Simulation summary

| formula | space group | system | functional | result |
|---|---|---|---|---|
| tetragonal TaNbCo3Al3 | P4mm | ε_biax = -1% in the (001) plane | DFT (PBEsol) | density of states within about 0.2 eV of the Fermi level 1.040 states/eV per atom; energy relative to the unstrained cell 2.100 meV/atom; mean in-plane stress, positive in tension -0.322 GPa |
| Pt5Pd2Zn | I4/mmm | - | optPBE-vdW | density of states within about 0.2 eV of the Fermi level 1.004 states/eV per atom |
| tetragonal ordered Ta0.625Nb0.375 | P4/mmm | - | hybrid DFT (HSE06) | density of states within about 0.2 eV of the Fermi level 1.229 states/eV per atom |
| orthorhombic Sc2NiSb | Amm2 | - | OFR2 | density of states within about 0.2 eV of the Fermi level 0.550 states/eV per atom; mean Fermi velocity 3.049 10⁵ m/s |
| Fe4PtNi | - | (110)-cut slab, film thickness ~8 Å, plane indexed on the ordered lattice, Cu replacing the outermost Fe atoms | HSEsol | density of states within about 0.2 eV of the Fermi level 0.344 states/eV per atom; spin polarisation near the Fermi level -35.20 %; largest spin moment on one atom 3.275 μB |
| hexagonal TaVB4 | P6/mmm | (11-20) surface, film 6.1 angstroms in thickness | hybrid DFT (HSE06) | density of states within about 0.2 eV of the Fermi level 0.148 states/eV per atom |
| trigonal WTi2S2Te4 | P3m1 | - | r²SCAN+D3(BJ) | density of states within about 0.2 eV of the Fermi level 0.438 states/eV per atom |
| tetragonal LaMn2GeSi | I4mm | ε_biax = +1.5% in the (001) plane | DFT (PBEsol) | density of states within about 0.2 eV of the Fermi level 0.635 states/eV per atom; spin polarisation near the Fermi level -18.17 %; largest spin moment on one atom 1.908 μB; magnetocrystalline anisotropy (positive for an easy axis) 0.390 meV/atom; magnetocrystalline anisotropy per volume (positive for an easy axis) 3.637 MJ/m³; orbital moment of the most magnetic element 0.029 μB |
| monoclinic Pt2AgAuGa4 | Pm | - | optB88-vdW | density of states within about 0.2 eV of the Fermi level 0.271 states/eV per atom |
| tetragonal BaYBi | I4/mmm | - | hybrid DFT (HSE06) | density of states within about 0.2 eV of the Fermi level 0.859 states/eV per atom |
| CaYSeS | R3m | - | BEEF-vdW | density of states within about 0.2 eV of the Fermi level 0.380 states/eV per atom; mean Fermi velocity 5.739 10⁵ m/s |
| AgCo3Al4 | P4/mmm | - | vdW-DF3-opt1 | density of states within about 0.2 eV of the Fermi level 0.488 states/eV per atom |
| trigonal Ta2TiWC2 | P3m1 | - | rSCAN | density of states within about 0.2 eV of the Fermi level 0.210 states/eV per atom |
| orthorhombic Pt2RhZn | Pmm2 | - | rSCAN | density of states within about 0.2 eV of the Fermi level 1.192 states/eV per atom; mean Fermi velocity 2.642 10⁵ m/s |
| rock-salt InP | Fm-3m | - | DFT (r2SCAN) | density of states within about 0.2 eV of the Fermi level 0.507 states/eV per atom; mean Fermi velocity 6.991 10⁵ m/s |
| orthorhombic V2Ni | Fmmm | ε_biax = +2% in the (010) plane | DFT (LDA) | density of states within about 0.2 eV of the Fermi level 1.037 states/eV per atom; mean Fermi velocity 3.260 10⁵ m/s; energy relative to the unstrained cell 9.212 meV/atom; mean in-plane stress, positive in tension 5.816 GPa |